First-principles data

MnFeO(BO$_3$) in Pnma | DFT-HSE06 | calculated minimum direct energy gap: 1.52 eV
CsCuO2 in Cmcm | DFT-HSE06 | calculated minimum direct energy gap: 3.29 eV | calculated E$_g$ (with SOC): 3.02 eV
K2ZnBr3Cl in P21/m | r2SCAN+rVV10 | calculated minimum direct energy gap: 4.39 eV
lithium hexafluoroaluminate (Li$_3$AlF$_6$) in P2$_1$/c | r2SCAN0 | calculated minimum direct energy gap: 12.39 eV | volumetric mass density: 3.02 g/cc
YAgW$_2$O$_8$ in C2/m | GW (G₀W₀@r2SCAN) | calculated minimum direct energy gap: 4.98 eV | quasiparticle weight at the valence band maximum: 0.76 | Z(CBM): 0.81 | calculated E$_g$ (with SOC): 4.78 eV | calculated E$_g$^dir (with SOC): 4.89 eV
ordered In$_{0.5}$Al$_{0.5}$Sb in P-4m2 | DFT-HSE06 | calculated minimum direct energy gap: 1.27 eV | calculated E$_g$ (with SOC): 1.03 eV
Na$_3$Rh$_3$GeO$_8$ in R-3m | DFT-r2SCAN | calculated minimum direct energy gap: 1.68 eV
CaBiFeB2O7 in Cmm2 | DFT-HSE06 | calculated minimum direct energy gap: 3.60 eV
perovskite strontium cerate | DFT-HSE06 | calculated minimum direct energy gap: 4.22 eV | calculated E$_g$ (with SOC): 3.99 eV
SiPN$_3$ in Cc | DFT-HSE06 | calculated minimum direct energy gap: 5.51 eV | calculated E$_g$ (with SOC): 5.40 eV
Na$_{13}$Nb$_4$O$_{17}$ in P-1 | DFT-r2SCAN | calculated minimum direct energy gap: 1.65 eV